Within r²SCAN, Mo and Pt on each other's sites in Mo-Pt compound MoPt₂ (Immm) (charge: 0) is found to have a total energy change on exchanging the positions of two nearby atoms of 1.40 eV. Within r2SCAN+rVV10, SnZnO₂ (tin zinc oxide) (P6₃mc) is found to have a formation enthalpy of -1.27 eV/atom. NH₄CrF₄ (P4₂/mbc) was studied in HSE06, where its computed energy gap equals 5.13 eV. BaPtSn₂Si (barium platinum tin silicide) (I4mm) was studied in r²SCAN, where its Si-site Vzz equals -3.54 ×10²¹ V/m² and its EFG asymmetry parameter η at the Si site equals 0.00. hexagonal ZIS (P3̄m1) (at 300 K) was studied in r2SCAN+rVV10, where its size of cubic forces relative to harmonic forces in per cent for classical thermal motion equals 20, its percent of heat-carrying phonon scattering due to four-phonon processes equals 11 and its coherences' conductivity κC as a percentage of total lattice thermal conductivity equals 3. Within PBEsol, SrCaCuGa (R3m) is found to have a direction-averaged ρλ of 17.75 10⁻¹⁶ Ω m², a bulk resistivity × MFP, basal plane of 17.10 10⁻¹⁶ Ω m², a ρλ product along [001] of 19.20 10⁻¹⁶ Ω m², a polycrystalline Poisson's ratio ν (Hill average) of 0.300, a speed of sound (longitudinal, polycrystalline) of 3.240 km/s and a transverse acoustic velocity vT in polycrystalline form of 1.732 km/s. Within r2SCAN with HSE06 band edges, a Va_Ba center in Ba₂Ca(BO₃)₂ (C2/m) (remark: further charges may be stable) is found to have an emission linewidth at 300 K for electron capture by the -1 charge state of 0.73 eV. The (100) surface plane of Heusler Ru₂CrGe (CrGe termination above 2 Ru, from the bulk band edges) was studied in r²SCAN, where its surface electron affinity equals 2.97 eV. BaLaNi₂Sb₂ (barium lanthanum nickel antimonide) (P3̄m1) was studied in r2SCAN+rVV10 (remark: metallic, and in good metals electrons carry most of the heat), where its ratio of bulk to shear moduli (K/G) equals 2.37, its longitudinal wave velocity equals 4.04 km/s, its transverse sound velocity equals 2.10 km/s, its average speed of sound equals 2.35 km/s, its TD equals 237 K and its κ_min equals 0.53 W/m-K. Within r²SCAN, MgCu2In2 (Pmmn) is found to have an imaginary part of the interband dielectric function at 0.5 eV of 28, an imaginary part of the interband dielectric function at 0.75 eV of 26, an imaginary part of the interband dielectric function at 1 eV of 22, an imaginary part of the interband dielectric function at 1.25 eV of 20, an imaginary part of the interband dielectric function at 1.5 eV of 18 and an imaginary part of the interband dielectric function at 2 eV of 20. Within r²SCAN, the Y-Mg-Ag-Al compound YMgAgAl (F4̄3m) is found to have an imaginary part of the interband dielectric function at 3 eV of 20 and an imaginary part of the interband dielectric function at 5 eV of 5.7. Within r²SCAN, the Y-Rh-Au-Al compound Y₂RhAuAl₄ (Amm2) is found to have a real part of the dielectric function at 633 nm of -2.1 and an absorptive part ε2 of the complex permittivity for 633 nm light of 22.